{"formula": "Ru₃Cu₄Al₃", "sg": "No. 6", "xc": "LDA", "conventional cell volume [Å³]": 124.2, "number of formula units Z": 1}
{"formula": "Ag3MnSc3Se8", "sg": "R-3m", "xc": "r2SCAN", "conventional cell volume (hexagonal axes, 45 atoms) [Å³]": 1030, "volume per atom [Å³]": 22.89}
{"formula": "bcc In", "xc": "PBE", "conventional cell volume [Å³]": 55.48, "number of atoms in the cell": 2, "volume per atom [Å³]": 27.74}
{"formula": "Ca3MgSnTe5", "sg": "R-3m", "xc": "r2SCAN", "conventional cell volume (hexagonal axes, Z = 6) [Å³]": 1880}
{"formula": "Sc₅Co", "sg": "No. 12", "xc": "MACE-MPA-0 (machine-learned potential)", "conventional cell volume [Å³]": 260.0, "number of atoms in the cell": 12, "volume per atom [Å³]": 21.67}
{"formula": "Rb₂BaW₂O₈", "sg": "No. 166", "xc": "r2SCAN", "conventional cell volume (hexagonal axes) [Å³]": 716.8, "number of atoms in the cell": 39}
{"formula": "TaPbSe2", "sg": "P-6m2", "xc": "PET-MAD-S 1.6 (machine-learned potential)", "conventional cell volume [Å³]": 99.22, "number of formula units Z": 1, "volume per atom [Å³]": 24.81}
{"formula": "NaBaHfBiO₆", "sg": "No. 119", "xc": "SevenNet-0 (machine-learned potential)", "conventional cell volume (20 atoms) [Å³]": 295.4, "volume per atom [Å³]": 14.77}